Calculated properties

We ran DFT-PBEsol on FeAu2In (Pmmm) (-1.5% uniaxial strain along [100]) and found that its cell length a is 3.932 angstrom, its b-axis length is 4.080 angstrom, its c is 4.119 angstrom, its density ρ is 14.19 g/cm³, its mean nearest-neighbor separation is 2.833 angstrom and its shortest Au–neighbor distance in the first coordination shell is 2.833 angstrom. When TaAu3 (P-6m2) is calculated with DFT-r2SCAN, the cell length a is 2.943 angstrom, the c is 9.414 angstrom, the density ρ is 18.16 g/cm³ and the mean nearest-neighbor separation is 2.866 angstrom. When Cl_C (next to 3 Hf and 3 Zr) in Hf3Zr2C2N3 (Cm) (1-in-6 replacement) is calculated with DFT-r2SCAN, the cell length a is 5.697 angstrom, the b-axis length is 3.289 angstrom, the c is 13.49 angstrom, the ⟨dNN⟩ (dopant site, 6-fold coordination) is 2.584 angstrom and the relative change in volume per atom is 2.870 %. When CdSnZn2Te4 (I-4) ((001) biaxial strain, ε = -0.75%) is calculated with DFT-HSE06, the cell length a is 6.530 angstrom, the c is 12.84 angstrom, the density ρ is 5.289 g/cm³, the mean nearest-neighbor separation is 2.745 angstrom, the shortest Cd–neighbor distance in the first coordination shell is 2.863 angstrom and the longest Cd bond length in the first coordination shell is 2.863 angstrom.